DFT results

According to SevenNet-l3i5 (machine-learned potential), T′-phase La2CuO4 has a unit cell volume (Z = 2) of 204.2 Å³ and a volume per atom of 14.58 Å³.
At the PET-OMat-S (machine-learned potential) level, MgZn2InGaO6 (space group Pm, #6) shows a unit cell volume (Z = 2) of 272.0 Å³ and a volume per atom of 12.36 Å³.
According to r2SCAN+rVV10, RbB2F7 (space group C2/c, #15) has a unit cell volume (Z = 4) of 603.2 Å³.
At the LDA level, Bi2Se3 (space group Cm, #8) shows a unit cell volume (Z = 2) of 277.7 Å³.